DFT results

| Compound | Symmetry | System | Method | Remark | Result |
|---|---|---|---|---|---|
| Cd4Te2SeS | I-42m | interstitial H, in the growth that favours it most | r2SCAN+rVV10 with HSE06 band edges | further charges may be stable | ΔE_f(q = +1) with the Fermi energy at the VBM 0.51 eV; ΔE_f(q = -1) with the Fermi energy at the VBM 3.11 eV |
| trigonal NaSnAs | P3m1 | - | PET-OMat-S+D3(BJ) (machine-learned potential) | - | Voigt–Reuss–Hill shear modulus 21.52 GPa; Young's modulus E in the Hill approximation 52.48 GPa; c11 71.23 GPa; c12 19.73 GPa; c13 13.60 GPa; c33 49.58 GPa |
| trigonal ZrW3Fe8 | P3m1 | - | r2SCAN | - | Zr 4d contribution to N(E_F) in states per eV per Zr atom 0.99; W 5d contribution to N(E_F) in states per eV per W atom 1.29; Fe 3d contribution to N(E_F) in states per eV per Fe atom 0.58 |
| HfZrGa2Sn4 | Cmme | 2 + 2 superlattice | PET-OMAD-S (machine-learned potential) | - | incompressibility 91 GPa |
| tetragonal Sr2AgSn8 | P4/mmm | - | r2SCAN | - | volume 28.0 A^3/atom |
| tetragonal AgNaIn2Te4 | I-4 | constrained to the AgCuIn2Te4 lattice | r2SCAN0 | - | calculated band gap E_g 2.67 eV |
| monoclinic Y2Al3Si2 | C2/m | - | r2SCAN | - | average interband ε₂ between 800 and 2500 nm 32 |
| Ca2WMoO6 | P21/c | - | r2SCAN+U | - | electric field gradient V_zz at Mo 4.69 ×10²¹ V/m²; asymmetry parameter η of the Mo EFG tensor 0.52; magnitude of the Mo quadrupole coupling constant 2.49 MHz; Mo NQR frequency ν_NQR (highest line) 0.713 MHz |
| a-Sn0.44Al0.35In0.21Ox | - | - | r2SCAN+rVV10 | a learned potential made the glass | harmonic lattice specific heat C_V at 100 K 0.166 J/(g K); harmonic lattice specific heat C_V at 150 K 0.257 J/(g K); harmonic lattice specific heat C_V at 200 K 0.331 J/(g K); harmonic lattice specific heat C_V at 250 K 0.389 J/(g K); harmonic lattice specific heat C_V at 300 K 0.433 J/(g K); harmonic lattice specific heat C_V at 400 K 0.490 J/(g K) |
| monoclinic TiSnO4 | Cm | Sn_i | r2SCAN with HSE06 band edges | further charges may be stable | (+4/+3) CTL below the CBM 0.68 eV |
| orthorhombic MnCoAlSi | Pmmm | - | r2SCAN | - | volume-normalized absorption cross section of a small nanosphere in water (400–700 nm) 15 μm²/μm³; volume-normalized absorption cross section of a small nanosphere in water (700–1350 nm) 7.2 μm²/μm³ |
| Zn3Po2Se | Cc | - | r2SCAN+rVV10 | - | mean atoms-in-molecules (AIM) basin volume for Zn 17.2 Å^3; mean atoms-in-molecules (AIM) basin volume for Po 41.8 Å^3; mean atoms-in-molecules (AIM) basin volume for Se 32.0 Å^3 |
| SnGe7SeTe7 | Cm | - | r2SCAN | - | electron band mass 0.28 m₀ |
| hexagonal HfCuSn | P6_3/mmc | - | PBEsol | - | electronic density of states near the Fermi level (within about 0.2 eV) 0.346 states/eV per atom |
| orthorhombic Sc3CoSb2 | Pnma | - | r2SCAN | - | maximum spin moment within an atomic sphere 0.72 μ_B; splitting between spin-up and spin-down bands averaged over the top 1 eV of filled states 0.017 eV; average spin splitting in the lowest 1 eV of unoccupied states 0.021 eV; maximum current spin polarization 7 %; energy of the most stable non-altermagnetic spin configuration with respect to the most stable altermagnetic one 1.5 meV per magnetic atom |
| orthorhombic RbK2MoO4 | Fmm2 | - | r2SCAN+U | - | convex hull distance ΔE_hull 13 meV per atom; density ρ 3.45 g/cm^3 |
| rhombohedral Y8Ga3Te4Se | R-3m | - | r2SCAN+rVV10 | - | heat of formation -1.34 eV/atom |
| hexagonal Na2AgAuTe2 | P-6m2 | - | r2SCAN+rVV10 | - | heat of formation -0.58 eV/atom |
| cubic DyH2(110) on a tetragonal InGaSb2(112) [zincblende (110)] substrate | - | - | r2SCAN+rVV10 | this method failed a lab check: work of separation | separation work 1.05 J/m2 |
| monoclinic Cr3FeAs4 | P2/m | - | r2SCAN | - | second-order elastic constant C44 39.2 GPa; second-order elastic constant C55 87.3 GPa; second-order elastic constant C66 87.4 GPa; second-order elastic constant C15 -3.6 GPa; second-order elastic constant C25 0.7 GPa; second-order elastic constant C35 -2.7 GPa |
| tetragonal EuCuOTe | P4/nmm | - | HSE06 | - | calculated band gap E_g 0.00 eV |
| vacancy-ordered double perovskite rubidium hexabromotitanate(IV) | - | - | r2SCAN+rVV10 | without LO-TO splitting | highest phonon wavenumber at q = 0 (without LO–TO splitting) 255 cm-1 |
| orthorhombic cerium scandate | Pnma | - | r2SCAN+U | - | mean on-site interatomic force constant (IFC) for Ce 182 N/m; mean on-site interatomic force constant (IFC) for Sc 260 N/m; mean on-site interatomic force constant (IFC) for O 152 N/m |
| rhombohedral Sr4CrRe2O12 | R-3m | - | r2SCAN+U | - | electric field gradient V_zz at Cr -0.02 ×10²¹ V/m²; electric field gradient V_zz at Re 1.94 ×10²¹ V/m²; asymmetry parameter η of the Re EFG tensor 0.00; magnitude of the Re quadrupole coupling constant 91.1 MHz; Re NQR frequency ν_NQR (highest line) 27.3 MHz |
| tetragonal V2O(PO4) | - | (001) surface, terminated by half a layer of V, with 2 O beneath | r2SCAN | - | work function Φ 3.73 eV |
| tetragonal KAgO | I4/mmm | O_i | r2SCAN with HSE06 band edges | - | (0/−1) CTL above the VBM 1.17 eV; (0/−1) CTL below the CBM 1.77 eV |
| CaTi2O4-type magnesium aluminate | - | Co_Mg, substituted fraction x = 1/6 | PBEsol+DMFT | - | largest long-lived d-shell local moment in the paramagnetic state 2.884 μ_B; maximum instantaneous local moment of a d shell 2.905 μ_B |
| rhombohedral BaFe3(CO3)4 | R3 | - | r2SCAN+U | - | barium 5p occupation number per atom 5.9; occupied Ba 5p band center relative to the valence band maximum -11.65 eV; iron 3d occupation number per atom 6.2; occupied Fe 3d band center relative to the valence band maximum -3.33 eV; carbon 2p occupation number per atom 1.4; occupied C 2p band center relative to the valence band maximum -7.55 eV |
| tetragonal CsNaTe | P4/nmm | - | r2SCAN+rVV10 | - | second-order elastic constant C11 31.4 GPa; second-order elastic constant C12 7.1 GPa; second-order elastic constant C13 13.8 GPa; second-order elastic constant C33 25.6 GPa; second-order elastic constant C44 4.8 GPa; second-order elastic constant C66 13.4 GPa |
| triclinic Hf3Ni7 | P-1 | (01-1) surface, spin-paired calculation | r2SCAN | - | work function Φ 4.31 eV |
| orthorhombic Na2VBr4 | Cmmm | - | r2SCAN+U+rVV10 | - | average vanadium spin moment with its induced spin polarisation included 3 μ_B |
| monoclinic BaLa2(Te3O8)(TeO3)2 | C2/c | - | r2SCAN | - | phonon free energy at 50 K 57 meV per atom; phonon free energy at 100 K 54 meV per atom; phonon free energy at 200 K 39 meV per atom; phonon free energy at 298 K 17 meV per atom; phonon free energy at 600 K -90 meV per atom; phonon free energy at 1000 K -288 meV per atom |